First-principles data

We ran r²SCAN+rVV10 on a-BNH (atomic ratio B:N:H = 48:44:8, 2.924 g/cc) (remark: a learned potential made the glass; this method failed its lab check; its conductivities tend to be low) and found that its thermal conductivity (Allen-Feldman, 600 K) is 3.07 W m-1 K-1.
When a-Te0.4As0.37Se0.23 is calculated with r²SCAN+rVV10 (remark: a learned potential made the glass; this method failed its lab check; its conductivities tend to be low), the thermal conductivity (Allen-Feldman, 600 K) is 0.133 W m-1 K-1.
We ran r²SCAN+rVV10 on amorphous As22Sb22Te32Se24 (remark: a learned potential made the glass; this method failed its lab check; its conductivities tend to be low) and found that its thermal conductivity (Allen-Feldman, 600 K) is 0.142 W m-1 K-1.
We ran r²SCAN+rVV10 on a-Se0.47Te0.26Ge0.15Sb0.12 (remark: a learned potential made the glass; this method failed its lab check; its conductivities tend to be low) and found that its thermal conductivity (Allen-Feldman, 600 K) is 0.135 W m-1 K-1.